First-principles data

We ran HSE06 on Al4Co4Ni4CuAg3 [Immm] (remark: doubtful: it relaxed to a cell whose proportions differ from the given one's by over 8%; another spin order may be lower) and found that its total spin moment per formula unit is 7.14 μB. We ran r2SCAN on Rh3F4 [P-1] (remark: the magnetic order is undecided) and found that its magnetic moment is 0.33 μB per formula unit. When MnBe2P2 [P42/nmc] is calculated with r2SCAN+rVV10, the total magnetic moment is 0.00 μB/formula unit. When NbRhSb [F-43m] is calculated with HISS, the total spin moment is 1.00 μB/formula unit. We ran r2SCAN on MnGa2 [P4/mmm] and found that its magnetic moment is 0.00 μB per formula unit. When SrBi2O6 [P-31m] is calculated with r2SCAN, the net moment is 0.00 μB/formula unit. We ran HSE06 on BiTeOF7 [P21] and found that its net magnetic moment is 0.00 μB/formula unit. When LiGe [P4/mmm] is calculated with r2SCAN, the magnetic moment is 0.00 μB/formula unit. We ran r2SCAN+D4 on Li2IBr [R-3m] and found that its magnetic moment is 0.00 μB per formula unit. When MoRhNi2 [P4/mmm] is calculated with r2SCAN+rVV10 (remark: another spin order may be lower), the net moment is 1.03 μB/formula unit. We ran r2SCAN+U+rVV10 on PbTi3(P2O7)4 [R3] and found that its net moment per formula unit is 0.00 μB. We ran HSE06 on Fe2PtPdNi2 [P4/mmm] (remark: another spin order may be lower) and found that its magnetic moment is 9.16 μB/formula unit. When Cd5Al2Te8 [I-4m2] is calculated with r2SCAN+rVV10, the magnetic moment per formula unit is 0.00 μB. We ran r2SCAN+rVV10 on LaInO [P4/nmm] and found that its magnetic moment is 0.00 μB per formula unit. When Cs2KMoBr6 [Fm-3m] is calculated with OFR2 (remark: other calculations of this phase find no net moment), the net magnetic moment is 3.0 μB/formula unit. We ran r2SCAN on BaPtSn [P213] and found that its magnetic moment is 0.00 μB/formula unit. When ThNiGe3 [P2/m] is calculated with r2SCAN, the total magnetic moment is 0.00 μB per formula unit. We ran r2SCAN+rVV10 on MnC4O5N [C2/c] and found that its total magnetic moment per formula unit is 0.00 μB. When WVO4 [I-4m2] is calculated with WC (remark: another spin order may be lower), the total magnetic moment per formula unit is 2.56 μB. We ran HSEsol on AgBr2 [C2/m] and found that its magnetic moment per formula unit is 0.00 μB. When Ca4Cd3ZnHf8O24 [Pmc21] is calculated with r2SCAN, the magnetic moment is 0.00 μB per formula unit. When LiEuSiO4 [P21/c] is calculated with r2SCAN, the magnetic moment per formula unit is 6.00 μB. We ran PBEsol on RuCo3Ag [R3m] (remark: another spin order may be lower) and found that its net magnetic moment per f.u. is 4.69 μ_B. We ran PBEsol on Ti4Re3 [I4/mmm] and found that its total magnetization is 0.00 μB per formula unit.